Compound	Symmetry	Method	Result
Li3Mn2Cr3S8	P-3m1	r2SCAN+rVV10	density ρ 3.57 g/cm^3; energy above the lowest-energy combination of other phases 31 meV/atom; crystal binding energy relative to isolated atoms 4.21 eV per atom
Al3BN4	I-42m	HSE	calculated minimum vertical gap between the valence and conduction bands 4.25 eV
monoclinic copper magnesium iodide (CuMg2I5)	P21/m, #11	r2SCAN+rVV10	calculated minimum vertical gap between the valence and conduction bands 2.85 eV
tetragonal thallium aluminum telluride (TlAlTe2)	I-42d, #122	r2SCAN+rVV10	calculated VBM–CBM gap 1.94 eV
YCr4Fe8	I4/mmm	GGA-PBEsol	magnetic moment 0.68 μ_B/atom
PbLaGaS4	P21	HSE	calculated VBM–CBM gap 3.19 eV
Rb2Hg3S4	Ibam	HSE	calculated VBM–CBM gap 2.73 eV
cubic Ca-Hg-In compound CaHgIn6	Fm-3m, #225	r²SCAN	ΔHf -0.18 eV per atom